First-principles data

| crystal | symmetry | functional | remark | result |
|---|---|---|---|---|
| S | P3₁21 | PBE | doubtful | cell volume 103.3 Å³; number of atoms in the cell 3 |
| C₇H₅P | Pc | HSE06+D3 | - | unit-cell volume 323.6 Å³; number of atoms in the cell 26 |
| PtAl | Pmmn | r2SCAN | - | conventional cell volume 59.43 Å³; number of atoms in the cell 4 |
| SbSeI | Pnma | PBE | - | volume of the unit cell 431.8 Å³; number of formula units Z 4 |